Q: What does r2SCAN meta-GGA give for Ni3Cu7 in C2/m?
A: The unit-cell volume is 221.5 Å³ and the number of atoms in the cell is 20.

Task: estimate the HSE06+D3 result for monoclinic CrCl₃ in C2/m (remark: D3 may have made this false).
Answer: cell volume (16 atoms) 346.6 Å³

Q: What does PET-OMat-S (machine-learned potential) give for In3BN4 in Pm?
A: The volume of the conventional unit cell (8 atoms) is 106.3 Å³ and the volume per atom is 13.28 Å³.

Q: What does vdW-DF-cx give for orthorhombic Si₇C in Amm2?
A: The unit cell volume is 283.8 Å³ and the number of formula units Z is 2.

Q: What does DFT (PBEsol) give for monoclinic Sn₃Mn₂O₈ in C2/m?
A: The volume of the conventional unit cell is 334.3 Å³, the number of formula units Z is 2 and the volume per atom is 12.86 Å³.

Task: estimate the r2SCAN meta-GGA result for trigonal GaTaZrC in P-3m1.
Answer: cell volume V 124.0 Å³, number of atoms in the cell 8 and volume per atom 15.50 Å³

Q: What does rigid-ion Morse (force field) give for Ba3SrZn4O8 in Pm?
A: The cell volume is 241.8 Å³, the number of formula units Z is 1 and the volume per atom is 15.11 Å³.

Q: What does DFT (PBE) give for orthorhombic Bi₂InKCs₂ in Ibam?
A: The unit-cell volume is 1145 Å³, the number of atoms in the cell is 24 and the volume per atom is 47.69 Å³.

Q: What does HSE06 hybrid DFT give for cubic ordered Hf₀.₅Zr₀.₅Cr₂ in F-43m?
A: The unit cell volume is 349.9 Å³ and the number of atoms in the cell is 24.

Task: estimate the rVV10 result for monoclinic SmS₂ in P2₁/c.
Answer: volume of the unit cell 264.0 Å³ and number of atoms in the cell 12

Q: What does DFT (PBE) give for rhombohedral Be₂Mg₅B₁₃ in R-3m?
A: The cell volume V (hexagonal axes, 60 atoms) is 537.6 Å³ and the volume per atom is 8.960 Å³.

Task: estimate the rigid-ion Morse (force field) result for trigonal TiO₂ in P3₁21.
Answer: volume of the unit cell 172.7 Å³ and number of formula units Z 3

Task: estimate the PET-OMat-S (machine-learned potential) result for monoclinic Ti₄Hf₂C₃N in C2.
Answer: conventional cell volume (20 atoms) 262.0 Å³

Task: estimate the vdW-DF3-opt1 result for BeCdSn2P4 in I-4.
Answer: unit cell volume (16 atoms) 356.6 Å³ and volume per atom 22.29 Å³

Task: estimate the PET-MAD-S 1.6+D3(BJ) (machine-learned potential) result for orthorhombic MgHg₂STe₂ in Imm2.
Answer: cell volume (Z = 2) 367.1 Å³

Q: What does MACE-MPA-0 (machine-learned potential) give for trigonal Zn₂Mg₂S₃Te in P3m1?
A: The cell volume V is 192.5 Å³, the number of formula units Z is 1 and the volume per atom is 24.06 Å³.